Calculated properties

O12 P3 Ta1 Ti1 (R3c) by r2SCAN → DOS effective mass md* of the conduction band 13 m₀, NC (300 K) 1.2e+21 cm^-3, gap to the next-higher conduction band 0.00 eV, effective mass of a hole (m*h) 5.1 m₀, density-of-states mass md* for holes 5.1 m₀, VB effective density of states at 300 K 2.9e+20 cm^-3
a-O60La40, Al atom occupying a La site (AlLa), mean over sites by HSE06 (remark: this method failed its lab check; a learned potential made the glass; the carrier often lies away from the defect) → (1+/0) donor level above the valence band 0.76 eV, (1+/0) donor level below the conduction band 4.00 eV, (0/1−) acceptor level above the valence band 4.09 eV, (0/1−) acceptor level below the conduction band 0.67 eV
Hf6 Ir1 Sn1 (R-3) by r2SCAN → density of states at the Fermi level 0.57 per eV per atom
Ag2FeF6 (P42/mnm) by HSE06 → theoretical spin-resolved band gap (one channel) 4.13 eV
Ba4 O5 Sr1 (I4/m) by r2SCAN (remark: without LO-TO splitting) → highest Γ-point phonon frequency 309 1/cm
RuP4 (C2/c), (130) surface by r2SCAN → γ_surf 1.2 J m⁻²
Ba2 O1 Se1 (P4/nmm) by r²SCAN+rVV10 → average net Bader charge per Ba atom 1.46 e, average net Bader charge per O atom -1.45 e, average net Bader charge per Se atom -1.46 e
MgRuO4 (P2/c) by r2SCAN → mean phonon frequency 395 1/cm, θD (from mean phonon frequency) 757 K, largest gap in the vibrational density of states (VDOS) 48 1/cm, phonon zero-point energy EZP 73.4 meV per atom, constant-volume specific heat capacity at 298 K 0.579 J/(g K)